Calculated properties

intermetallic Cs4ZnBi2 (C2221); r2SCAN+rVV10 shifted to the HSE06 gap; long-wavelength refractive index: 2.61; electronic dielectric constant: 6.82; n at 589 nm: 3.55; optical birefringence (λ → ∞): 0.570; birefringence Δn at 589 nm: 1.509; absorption threshold for vertical transitions at α = 1 μm⁻¹: 1.45 eV